Crystal	Symmetry	Method	Result
Sc2Ni3Rh3	Pmmm	DFT-r2SCAN	single-crystal elastic constant C11 239 GPa; single-crystal elastic constant C12 133 GPa; single-crystal elastic constant C13 160 GPa; single-crystal elastic constant C22 228 GPa; single-crystal elastic constant C23 146 GPa; single-crystal elastic constant C33 226 GPa
Sn2Al3ZnCa3	P-62m, no. 189	DFT-r2SCAN	single-crystal elastic constant C11 94.5 GPa; single-crystal elastic constant C12 36.4 GPa; single-crystal elastic constant C13 33.0 GPa; single-crystal elastic constant C33 94.6 GPa; single-crystal elastic constant C44 46.9 GPa
Zr2CoS4	Cm, no. 8	DFT-r2SCAN	single-crystal elastic constant C46 -13.2 GPa
Zn3Cu3Ir2	Pmmm, no. 47	DFT-r2SCAN	single-crystal elastic constant C44 127 GPa; single-crystal elastic constant C55 132 GPa; single-crystal elastic constant C66 9.7 GPa